Simulation summary

Q: What does vdW-DF-cx give for RuSi2 in Fm-3m?
A: The unit-cell volume is 183.6 Å³ and the number of formula units Z is 4.

Task: estimate the r2SCAN result for Sr2CoN2 in I4/mmm.
Answer: conventional cell volume (10 atoms) 185.5 Å³